{"formula": "SrAg2Al3", "sg": "P6/mmm", "case": "(10-11) surface, ending in half a plane of Ag over Al", "xc": "DFT (r2SCAN)", "work function [eV]": 4.24}
{"formula": "monoclinic Rb₂PbCd₂Se₄", "sg": "C2/m", "case": "+1% uniaxial strain along [010]", "xc": "DFT (r2SCAN)", "longest distance from Cd to its first shell of neighbours [Å]": 2.794, "mean transverse strain [%]": -0.287}
{"formula": "cubic VRhSn", "sg": "F4̄3m", "xc": "DFT (r2SCAN)", "largest shear thickness coupling k2 [%]": 12.2, "largest clamped film e31f [C/m²]": 2.17, "largest harvesting figure [GPa]": 11.4}
{"formula": "rhombohedral ordered LaTe₀.₅S₀.₅", "sg": "R3m", "xc": "DFT-PBEsol", "remark": "without LO-TO splitting", "top optical phonon [cm⁻¹]": 273}
{"formula": "tetragonal InGa₂Sn₂", "sg": "I4/mmm", "xc": "DFT (r2SCAN)", "states at the Fermi level per eV per atom of its element (In 5s)": 0.10, "states at the Fermi level per eV per atom of its element (In 5p)": 0.28, "states at the Fermi level per eV per atom of its element (Ga 4s)": 0.066, "states at the Fermi level per eV per atom of its element (Ga 4p)": 0.19, "states at the Fermi level per eV per atom of its element (Sn 5s)": 0.078, "states at the Fermi level per eV per atom of its element (Sn 5p)": 0.29}
{"formula": "Sr3Ti2RuO9", "sg": "P-3m1", "xc": "DFT (r2SCAN)", "remark": "has imaginary modes; may be too low, without LO-TO splitting", "highest phonon frequency [cm-1]": 822}
{"formula": "orthorhombic KCu₂NbS₄", "sg": "Ama2", "xc": "r²SCAN + spin-orbit coupling", "valence spin splitting [meV]": 0.00, "conduction spin splitting [meV]": 0.00}
{"formula": "tetragonal Ti₅FeNi₄", "sg": "P4/mmm", "xc": "DFT (r2SCAN)", "nearest neighbours (Ti–Ni) [Å]": 2.50, "nearest neighbours (Ti–Fe) [Å]": 2.55}
{"formula": "tetragonal Rh₅SnGe", "sg": "P4/mmm", "xc": "DFT (r2SCAN)", "resistivity times mean free path along worst axis [×10⁻¹⁶ Ω m²]": 10.8}
{"formula": "Ac4TeSeS4", "sg": "P2/m", "xc": "r²SCAN+rVV10", "energy of formation [eV per atom]": -2.42}
{"formula": "tetragonal La₂CuN₂", "sg": "I4/mmm", "xc": "DFT (r2SCAN)", "volume [Å³ per atom]": 17.4}
{"formula": "monoclinic Ba₂Si₃O₈ (dibarium trisilicate)", "sg": "P2₁", "xc": "DFT (r2SCAN)", "largest shear thickness coupling k2 [%]": 0.1, "largest clamped film e31f [C/m²]": 0.08, "largest harvesting figure [GPa]": 0.1}
{"formula": "rhombohedral Ba₂NiPt₆Si", "sg": "R3̄m", "xc": "DFT (r2SCAN)", "interband ε2 (0.5 eV)": 40, "interband ε2 (0.75 eV)": 24, "interband ε2 (1 eV)": 23, "interband ε2 (1.25 eV)": 27, "interband ε2 (1.5 eV)": 30, "interband ε2 (2 eV)": 18}
{"formula": "monoclinic NpICl₃", "sg": "P2₁/m", "xc": "r²SCAN+rVV10", "sizes of spin moments (with spin-orbit coupling, Np) [μB]": 2.75}
{"formula": "cubic Mn₃GaN (manganese gallium nitride)", "sg": "Pm3̄m", "xc": "r²SCAN + spin-orbit coupling", "orbital moments (spins along c, N) [μB]": -0.003, "orbital moments (spins along a, N) [μB]": 0.000}
{"formula": "cubic V₆RhCu", "sg": "Pm3̄", "xc": "DFT (r2SCAN)", "density of states within about 0.4 eV of the Fermi level [states/eV per atom]": 0.997}